We ran r2SCAN meta-GGA on hexagonal V4C2PS [P-6m2] and found that its wavelength of the reflectance dip is 410 nm and its minimum reflectance of the dip is 39 %. We ran r2SCAN meta-GGA on LuRhO3 perovskite and found that its K/G is 2.75, its longitudinal acoustic velocity is 5.66 km/s, its shear sound velocity is 2.80 km/s, its Debye sound velocity vD is 3.14 km/s, its θD is 420 K and its κL,min is 1.3 W/m·K. We ran r2SCAN meta-GGA on Ta5Mo4Cr [P4/mmm] and found that its degree of spin polarisation at the Fermi energy is -21 %. We ran r2SCAN meta-GGA on La11Au4Al9 [Cmmm] and found that its number of electrons in occupied 5d states per La atom is 2.3, its occupied La 5d band center relative to the Fermi level is -2.10 eV, its number of electrons in occupied 4f states per La atom is 0.2, its occupied La 4f band center relative to the Fermi level is -1.42 eV, its number of electrons in occupied 5d states per Au atom is 9.4 and its occupied Au 5d band center relative to the Fermi level is -5.36 eV. We ran vdW-DF-C09 on neutral sulfur on the tin site (S_Sn) in tetragonal Sn2HgS3 [I4/mmm] (30-atom cell, chemical potentials of the pure elements) (remark: doubtful: it includes the strain energy of another functional's geometry) and found that its ΔEf is 1.75 eV. We ran r²SCAN+rVV10 on monoclinic Cs3NpCl6 [C2/m] and found that its magnetic polarization J is 0.12 T. We ran r²SCAN + spin-orbit coupling on orthorhombic DyAsS [Pnma] (remark: The undoped crystal's own electrons and holes change the coefficient by 10 μV/K or more up to 10¹⁹ per cm³ at 300 K, up to 10¹⁹ at 600 K and up to 10²⁰ at 900 K, and the second set's often at heavier doping and lower temperature too. Those values, of which some even have their sign reversed, hang on the gap, and on giving electrons and holes the same relaxation time. r2SCAN usually makes a gap too narrow. In the DFT code and without spin-orbit coupling, HSE06 gives these bands a gap of 0.03 eV) and found that its 300 K thermoelectric power (TEP) without doping is -92 μV/K, its 600 K thermoelectric power (TEP) without doping is -75 μV/K and its 900 K thermoelectric power (TEP) without doping is -72 μV/K. We ran HSE06 hybrid DFT on hydrogen at an interstitial site (H_i) in cubic Cd3BeSe4 [P-43m] and found that its (+/−) thermodynamic transition level above the valence band edge is 1.65 eV and its (+/−) thermodynamic transition level below the conduction band edge is 0.47 eV. We ran r2SCAN meta-GGA on Co3Au2Ga8 [Cmmm] and found that its DOS at the Fermi level (SOC included) is 0.34 per eV per atom. We ran rVV10 on a neutral vacancy on the oxygen sublattice (V_O) (site 6 of 8) in monoclinic CdSn6ZnO8 [Pm] (32-atom supercell) and found that its electronic DOS in a window of about ±0.4 eV centered on the Fermi energy is 0.116 states/eV per atom. When SrCu2Sn2 [C2/m] is calculated with r²SCAN+rVV10, the mean atomic volume is 22.0 Å^3/atom. We ran r2SCAN meta-GGA on tetragonal Sc5FeCu4 [P4/mmm] and found that its average volume of scandium atoms by Bader partitioning is 11.6 Å3, its average volume of iron atoms by Bader partitioning is 22.6 Å3 and its average volume of copper atoms by Bader partitioning is 22.2 Å3.